First-principles data

r2SCAN+rVV10 gives K2TiI2Br4 in C2/m a conduction-band effective mass of 2.80 m_0.

r2SCAN+rVV10 predicts that Y2SiCl2 in R-3m has a conduction-band effective mass of 0.31 m_0.

HSE12s gives Mg2BeHgZn2Te6 in #5 a conduction-band effective mass of 0.17 m_0.

mTASK predicts that rhombohedral BaZnGe$_{2}$O$_{6}$ in #148 has a conduction-band effective mass of 0.43 m_0.

rVV10 gives monoclinic BiSAt in #11 a conduction-band effective mass of 0.19 m_0.

r2SCAN+rVV10 predicts that trigonal Hg$_{3}$RuO$_{2}$F$_{6}$ in #164 has a conduction-band effective mass of 34.00 m_0.

r2SCAN+U gives monoclinic RaSr$_{2}$Mn$_{2}$Si$_{4}$O$_{14}$ in #5 a conduction-band effective mass of 6.30 m_0.

DFT-r2SCAN gives trigonal cadmium mercury zinc selenide (CdHg$_{2}$Zn$_{3}$Se$_{6}$) in #156 (remark: doubtful: the gap is so narrow that the bands may be inverted) a conduction-band effective mass of 0.05 m_0.

DFT-r2SCAN predicts that rhombohedral magnesium cadmium zinc oxide (Mg$_{3}$CdZn$_{3}$O$_{7}$) in #160 (+2.4% biaxial strain parallel to (0001), zero out-of-plane strain) has a conduction-band effective mass of 0.28 m_0.

DFT-r2SCAN gives rhombohedral barium strontium neptunium nitride (Ba$_{2}$SrNp$_{3}$N$_{8}$) in #160 a conduction-band effective mass of 4.40 m_0.

MS0 predicts that In2GaB2N5 in R3m has a conduction-band effective mass of 0.17 m_0.

DFT-r2SCAN predicts that monoclinic Cu$_{2}$TeSe$_{3}$ in #9 has a conduction-band effective mass of 0.57 m_0.